First-principles data

According to PET-OMAD-S (machine-learned potential), Heusler YPd2Pb [Fm-3m, no. 225] has a lowest optical phonon at the zone centre (negative if imaginary) of 66.44 cm⁻¹.
According to GGA-PBEsol, Mo3ZrN4 [P-6m2, no. 187] has a density of 8.789 g/cm³, a mean distance to the nearest neighbour of 2.142 Å, a lattice constant a of 2.936 Å, a lattice constant c of 11.01 Å and a mean distance from the Mo site to its 6 nearest neighbours of 2.148 Å.
According to r2SCAN+rVV10, for the best-conducting or the mean polarisation, rock-salt YTe [Fm-3m] has an energy of the lowest plasmon for the best-conducting or the mean polarisation of 16.10 eV.
According to GGA-PBEsol, Ti2CGe MAX phase [P6_3/mmc, no. 194] (uniaxially strained by +0.75% along [0001]) has a calculated band gap of 0.00 eV. Measurements on unstrained Ti2CGe (P63/mmc) find a band gap of 0 eV (a metal, no gap).
According to GGA-PBEsol, tetragonal HfO2 has a density of 10.64 g/cm³. Experiment gives HfO2 (phase not stated) a density of 10.108 g/cm³ (X-ray diffraction).
At the PET-OMat-S (machine-learned potential) level, C15 ZrMo2 (remark: without LO-TO splitting) shows a top optical phonon of 322 cm-1.
At the LAK level, Mg3Sb2 [P-3m1] (+3% biaxial strain in the (0001) plane, other dimensions held) shows a calculated smallest direct gap of 1.333 eV.
According to r2SCAN+rVV10, Sr2FeSbO6 [Fm-3m] has a volume of 12.4 Å³/atom.
At the r2SCAN+rVV10 level, CsClO4·H2O [C2, no. 5] shows a volume of 14.3 Å³/atom.
At the HSE06@PBE level, B3P2N [Imm2, no. 44] shows a calculated band gap of 1.47 eV.
At the r²SCAN level, ordered Cs0.5Li0.5AlSb [P3m1, no. 156] shows a mean electron mass of 0.36 m_e.
According to r²SCAN, Fe4RuRh3 [P4/mmm, no. 123] has an energy of formation of -0.18 eV/atom.